Computed values

Calculations on Cu₂SnSe₂S (Cmc2₁, #36) with DFT-r2SCAN yield a Cv (T = 50 K) of 54.0 J/(mol K), a Cv (T = 100 K) of 100.8 J/(mol K), a Cv (T = 200 K) of 133.2 J/(mol K), a Cv (T = 298 K) of 141.6 J/(mol K), a Cv (T = 600 K) of 147.6 J/(mol K) and a Cv (T = 1000 K) of 148.8 J/(mol K).